Simulation summary

At the SevenNet-l3i5 (machine-learned potential) level, Na2PbCdCl6 [R3] shows a volume of 28 Å³ per atom. According to DFT (r2SCAN), La5Si3O [P63/mcm] has a density of states within about 0.4 eV of the Fermi level of 0.528 states/eV per atom. According to DFT (r2SCAN), Sc6CoNi5 [Cmmm] has a resistivity times mean free path along worst axis of 26.5 ×10⁻¹⁶ Ω m². At the HISS level, ScPdAuAg [I-4m2] shows a density of states within about 0.4 eV of the Fermi level of 0.323 states/eV per atom. At the HSEsol level, Ba12Zn11PdZr2S28 [Cm] shows an energy of formation of -1.6 eV per atom. According to DFT (PBEsol), ScHfIr2 [P4/mmm] has a density of states within about 0.2 eV of the Fermi level of 0.439 states/eV per atom, a mean Fermi velocity of 5.345 10⁵ m/s, a Drude plasma energy (mean over directions) of 5.465 eV, a Drude plasma energy (in the basal plane) of 4.021 eV, a Drude plasma energy (along c) of 7.567 eV and a resistivity times mean free path, ρλ (mean over directions) of 11.64 10⁻¹⁶ Ω m². At the DFT (r2SCAN) level, Y6Mg5Sn [Cmmm] shows a field gradient Vzz (Sn) of 0.09 ×10²¹ V/m² and a field gradient's asymmetry (Sn) of 0.38. At the DFT (r2SCAN) level, HfZr2N4 [Cmcm] shows an energy of formation of -1.8 eV per atom. At the r2SCAN with HSE06 band edges level, Ag on c-BN(001) (remark: this method failed its lab check) shows an electron barrier of 2.15 eV and a hole barrier of 3.63 eV. According to r2SCAN+rVV10, Rb6HBr3Cl2 [C2/m] has an energy of formation of -1.8 eV per atom. According to HSE06+SOC, the SiGe (68.75% Ge)/SiGe (87.5% Ge) heterojunction (substrate: Si0.25Ge0.75(001)) has an electron barrier from the first layer into the second of 0.127 eV, a hole barrier from the first layer into the second of -0.169 eV, a calculated first layer's gap of 0.900 eV and a calculated second layer's gap of 0.858 eV. At the DFT (r2SCAN) level, La3Ni2Sn4 [C2/m] shows a colour CIELAB (L*) of 72, a colour CIELAB (a*) of -1, a colour CIELAB (b*) of 1 and a colour CIELAB (C*) of 2. According to DFT (r2SCAN), MgNiAl [Pnma] has a field gradient Vzz (Mg) of 0.83 ×10²¹ V/m², a field gradient's asymmetry (Mg) of 0.03, a quadrupole coupling size (Mg) of 3.99 MHz, a highest NQR line (Mg) of 1.20 MHz, a field gradient Vzz (Ni) of 1.48 ×10²¹ V/m² and a field gradient's asymmetry (Ni) of 0.97. At the r2SCAN+rVV10 with HSE06 band edges level, monoclinic PrNbO4(110) covered by cubic CaF2(111), fit 2 (remark: 4f levels left out) shows a valence offset (film less substrate) of -3.13 eV and a conduction offset (film less substrate) of 1.13 eV. According to r2SCAN+rVV10, ZnGaSe2 [Pnnm] has a volume of 24 Å³ per atom. At the hybrid DFT (HSE06) level, Ti2W2Ru [I4/mmm] shows a lowest optical phonon at the zone centre (negative if imaginary) of 92.80 cm⁻¹. According to DFT (r2SCAN), Ti5Sn4 [P63/mcm] has a calculated band gap of 0.0 eV. At the DFT (r2SCAN) level, silicon-site gallium (Ga_Si) in N57.14Si42.86 glass (⟨E_f⟩ over sites, EF − E_VBM = 0 eV, elemental reservoirs: α phase of Ga and Si) (remark: the same calculation in HSE06 failed its lab check in oxides; a learned potential made the glass) shows a formation energy (charge 0) of 2.79 eV, a formation energy (charge -1) of 3.01 eV, a formation energy (charge -2) of 5.59 eV and a formation energy (charge -3) of 8.70 eV. According to hybrid DFT (HSE06), Ti2Te3(010) [C2/m] (film thickness 3.7 Å) (remark: doubtful: it includes the strain energy of another functional's geometry) has a surface energy of 0.3 J/m². At the r2SCAN shifted to the HSE06 gap level, Ba2Mg(OH)6 [P21/c] shows an onset of direct absorption at 1 per μm of 6.53 eV, a calculated onset above band gap of 0.05 eV, an onset of direct absorption at 10 per μm of 7.51 eV, a direct absorption at 589 nm of 0.00 per μm and an efficiency of an ideal solar cell 0.5 μm thick by direct absorption of 0.0 %. According to DFT (r2SCAN), ScPt6Al [P4/mmm] has a mean Bader charge (Sc) of 1.71 e, a mean Bader charge (Pt) of -0.64 e and a mean Bader charge (Al) of 2.14 e. At the DFT (r2SCAN) level, Ti2AgN [R-3m] shows a field gradient Vzz (Ti) of 2.53 ×10²¹ V/m², a field gradient's asymmetry (Ti) of 0.00, a quadrupole coupling size (Ti) of 15.1 MHz, a highest NQR line (Ti) of 3.24 MHz, a field gradient Vzz (Ag) of -9.00 ×10²¹ V/m² and a field gradient's asymmetry (Ag) of 0.00. According to r2SCAN+rVV10, C4H2N4S4 [C2/c] has a field gradient Vzz (H) of 2.70 ×10²¹ V/m², a field gradient's asymmetry (H) of 0.06, a quadrupole coupling size (H) of 0.187 MHz and a highest NQR line (H) of 0.143 MHz. At the r2SCAN+rVV10 level, NaLiHgBr4 [Imma] shows a mean Bader charge (Na) of 0.86 e, a mean Bader charge (Li) of 0.91 e, a mean Bader charge (Hg) of 0.75 e and a mean Bader charge (Br) of -0.63 e.